First-principles data

PET-OMat-S (machine-learned potential) predicts that Y2Fe2In (space group P2/m, monoclinic) has a conventional cell volume of 104.9 Å³ and a number of formula units Z of 1.

PW91 predicts that AlInN2 (space group P-4m2, tetragonal) has a conventional cell volume of 52.30 Å³ and a number of atoms in the cell of 4.

r²SCAN+rVV10 predicts that LaRhBi3 (space group Pbcm) has a conventional cell volume (Z = 4) of 542.2 Å³.

DFT-PBE gives CsW2Se6 (space group Fd-3m, cubic) a conventional cell volume (72 atoms) of 2338 Å³.

PBE+U predicts that PbBi2V2O9 (space group Cmc21, orthorhombic) has a conventional cell volume of 763.3 Å³ and a number of atoms in the cell of 56.

DFT-r2SCAN predicts that AuPbTeF (space group P4/nmm, tetragonal) has a conventional cell volume (Z = 2) of 178.4 Å³.

PET-MAD-S 1.6 (machine-learned potential) gives InTlF6 (space group R-3, rhombohedral) a conventional cell volume (hexagonal axes, 24 atoms) of 359.0 Å³ and a volume per atom of 14.96 Å³.

DFT-r2SCAN gives Sc4NiPt3Sb4 (space group P-43m, cubic) a conventional cell volume (12 atoms) of 249.5 Å³.

DFT-r2SCAN gives MgY2O4 (space group Cmce, orthorhombic) a conventional cell volume of 341.5 Å³ and a number of atoms in the cell of 28.

DFT-PBEsol gives In2Ga2PAs3 (space group P3m1, trigonal) a conventional cell volume of 197.6 Å³ and a number of formula units Z of 1.

DFT-PBEsol predicts that ZnMgO2 (space group Pmmn, orthorhombic) has a conventional cell volume of 76.38 Å³ and a number of atoms in the cell of 8.

DFT (LDA) gives Ruddlesden-Popper Ba2SnO4 a conventional cell volume of 223.7 Å³ and a number of atoms in the cell of 14.

DFT-HSE06 predicts that RbBrCl2 (space group R-3m, rhombohedral) has a conventional cell volume (hexagonal axes) of 388.2 Å³, a number of atoms in the cell of 12 and a volume per atom of 32.35 Å³.

DFT-r2SCAN predicts that TaWB2 (space group I41md) has a conventional cell volume (16 atoms) of 172.0 Å³.

mBEEF predicts that CoCN2 (space group P63/mmc) has a conventional cell volume of 72.22 Å³, a number of formula units Z of 2 and a volume per atom of 9.027 Å³.

DFT-r2SCAN gives CuZn2O3 (space group P3m1) a conventional cell volume of 140.2 Å³ and a number of formula units Z of 2.

PET-OMat-S (machine-learned potential) predicts that Co4Ni3Ga (space group I4/mmm, tetragonal) has a conventional cell volume (16 atoms) of 179.1 Å³ and a volume per atom of 11.19 Å³.

DFT-PBEsol gives CoAu5 (space group P4/mmm, tetragonal) a conventional cell volume (Z = 1) of 95.76 Å³.

DFT-PBE gives TiNiGa (space group P-62m, hexagonal) a conventional cell volume of 126.4 Å³ and a number of atoms in the cell of 9.

DFT-HSE06 gives SrN6 (space group Fddd, orthorhombic) a conventional cell volume of 852.7 Å³ and a number of atoms in the cell of 56.

r²SCAN+rVV10 gives MoMn7As6 (space group Cm, monoclinic) a conventional cell volume (28 atoms) of 462.0 Å³ and a volume per atom of 16.50 Å³.

DFT-r2SCAN gives KTl2YF6 (space group P21/c, monoclinic) a conventional cell volume (20 atoms) of 391.4 Å³ and a volume per atom of 19.57 Å³.

DFT-PBEsol gives NbTiAlC (space group P-6m2, hexagonal) a conventional cell volume of 222.3 Å³ and a number of atoms in the cell of 16.

rVV10 gives HfSSe (space group P3m1) a conventional cell volume of 218.0 Å³ and a number of formula units Z of 3.

MACE-MPA-0 (machine-learned potential) gives ZrMn2 Laves phase a conventional cell volume of 174.4 Å³ and a number of formula units Z of 4.

DFT-HSE06 predicts that KPbGeO3F (space group P-6m2) has a conventional cell volume (7 atoms) of 138.5 Å³ and a volume per atom of 19.78 Å³.

PET-OMat-S (machine-learned potential) predicts that WPt5 (space group Amm2, orthorhombic) has a conventional cell volume (12 atoms) of 187.5 Å³.

MACE-MPA-0+D3(BJ) (machine-learned potential) gives InAlO3 (space group P63/mmc) a conventional cell volume (10 atoms) of 110.3 Å³.

r²SCAN+U gives Lu2CuTiO6 (space group P21/c, monoclinic) a conventional cell volume of 221.8 Å³ and a number of atoms in the cell of 20.

DFT-PBEsol gives FrCsIn2S4 (space group C2, monoclinic) a conventional cell volume of 553.5 Å³ and a number of formula units Z of 2.

DFT-PBEsol gives Ti4CSb2N (space group P-3m1, trigonal) a conventional cell volume of 114.8 Å³ and a number of atoms in the cell of 8.

EAM (force field) predicts that AuCu4 (space group I4/mmm, tetragonal) (remark: doubtful: it relaxed to a cell whose proportions differ from the given one's by over 8%) has a conventional cell volume of 126.1 Å³ and a number of atoms in the cell of 10.